PtAsSe [P213]; r2SCAN; reflectance (450 nm) 46 %; reflectance (550 nm) 43 %; reflectance (633 nm) 35 %; reflectance (650 nm) 35 %
Y3Ir2Ge4 [C2/m]; r2SCAN; reflectance (450 nm) 45 %; reflectance (550 nm) 46 %; reflectance (633 nm) 46 %; reflectance (650 nm) 47 %
ZrNb2Si2 [P4/mbm]; r2SCAN; reflectance (450 nm) 49 %; reflectance (550 nm) 52 %; reflectance (633 nm) 53 %; reflectance (650 nm) 53 %
Hf2RhIr [#63]; r2SCAN; reflectance (450 nm) 42 %; reflectance (550 nm) 48 %; reflectance (633 nm) 53 %; reflectance (650 nm) 54 %
SrMo6S8 [#148]; r2SCAN; reflectance (450 nm) 40 %; reflectance (550 nm) 46 %; reflectance (633 nm) 40 %; reflectance (650 nm) 40 %
Zr5Sn4 [#193]; r2SCAN; reflectance (450 nm) 45 %; reflectance (550 nm) 46 %; reflectance (633 nm) 53 %; reflectance (650 nm) 53 %
koutekite (Cu5As2); r2SCAN; reflectance (450 nm) 56 %; reflectance (550 nm) 50 %; reflectance (633 nm) 44 %; reflectance (650 nm) 43 %
Ni9Ga2Al [#123]; r2SCAN; reflectance (450 nm) 61 %; reflectance (550 nm) 67 %; reflectance (633 nm) 68 %; reflectance (650 nm) 69 %
SrIn [#63]; r2SCAN; reflectance (450 nm) 55 %; reflectance (550 nm) 55 %; reflectance (633 nm) 58 %; reflectance (650 nm) 58 %
Y3Ni7Si4 [#12]; r2SCAN; reflectance (450 nm) 49 %; reflectance (550 nm) 53 %; reflectance (633 nm) 55 %; reflectance (650 nm) 55 %
K2LiZnF6 [#225]; r2SCAN; reflectance (450 nm) 7 %; reflectance (550 nm) 4 %; reflectance (633 nm) 0.0 %; reflectance (650 nm) 0.0 %
TiNi4P2 [#136]; r2SCAN; reflectance (450 nm) 46 %; reflectance (550 nm) 49 %; reflectance (633 nm) 50 %; reflectance (650 nm) 51 %
Y2PtIn [#123]; r2SCAN; reflectance (450 nm) 47 %; reflectance (550 nm) 49 %; reflectance (633 nm) 52 %; reflectance (650 nm) 52 %
Sc3Ni7Zn2 [#166]; r2SCAN; reflectance (450 nm) 56 %; reflectance (550 nm) 58 %; reflectance (633 nm) 68 %; reflectance (650 nm) 70 %
Rh6ZnAs4 [#187]; r2SCAN; reflectance (450 nm) 52 %; reflectance (550 nm) 47 %; reflectance (633 nm) 49 %; reflectance (650 nm) 49 %
Sc4BCl6 [Pbam]; r2SCAN; reflectance (450 nm) 12 %; reflectance (550 nm) 21 %; reflectance (633 nm) 29 %; reflectance (650 nm) 28 %
Co3Ga2Al [#123]; r2SCAN; reflectance (450 nm) 42 %; reflectance (550 nm) 47 %; reflectance (633 nm) 50 %; reflectance (650 nm) 50 %
Sr2Pd3Ge5 [#72]; r2SCAN; reflectance (450 nm) 46 %; reflectance (550 nm) 53 %; reflectance (633 nm) 60 %; reflectance (650 nm) 61 %
Sc8SnS4 [#87]; r2SCAN; reflectance (450 nm) 38 %; reflectance (550 nm) 44 %; reflectance (633 nm) 46 %; reflectance (650 nm) 47 %
BaCdGe [#194]; r2SCAN; reflectance (450 nm) 38 %; reflectance (550 nm) 44 %; reflectance (633 nm) 50 %; reflectance (650 nm) 51 %
Ti4AuSbN2 [#187]; r2SCAN; reflectance (450 nm) 54 %; reflectance (550 nm) 60 %; reflectance (633 nm) 58 %; reflectance (650 nm) 58 %
Ba2AgGa4Sn3 [P-4m2]; r2SCAN; reflectance (450 nm) 57 %; reflectance (550 nm) 55 %; reflectance (633 nm) 54 %; reflectance (650 nm) 55 %
Au4In2Ga [#63]; r2SCAN; reflectance (450 nm) 72 %; reflectance (550 nm) 75 %; reflectance (633 nm) 76 %; reflectance (650 nm) 76 %
Ca2PtSn3 [Cm]; r2SCAN; reflectance (450 nm) 54 %; reflectance (550 nm) 54 %; reflectance (633 nm) 55 %; reflectance (650 nm) 54 %